Computed values

PBEsol+SOC predicts that V2AlZn5 in C222 (remark: doubtful: the cell and its end members may not have kept one structure) has a mixing energy relative to VAl3 and VZn3 in the I4/mmm structure of 22.91 meV/atom.